DFT results

Q: What does r2SCAN give for MnSc3Se6 in R3?
A: The average Bader volume of Mn is 11.7 Å3, the average Bader volume of Sc is 10.8 Å3 and the average Bader volume of Se is 31.9 Å3.

Task: estimate the r²SCAN+rVV10 result for C24H20O10S2 in P-1.
Answer: average Bader volume of C 10.2 Å3, average Bader volume of H 5.1 Å3, average Bader volume of O 16.8 Å3 and average Bader volume of S 5.0 Å3